formula	symmetry	theory	remark	magnetic moment per formula unit [μB]
MnCoPd2Ni8	P-1	HSEsol	another spin order may be lower	13.30
Ni2Pt3Zn4	C2/m	r2SCAN	-	0.00
ThCr2Si2-type BaRu2As2	-	r2SCAN+rVV10	-	0.00
NiMn2(BO3)2	Pnnm	r2SCAN+U	the magnetic order is undecided	2.00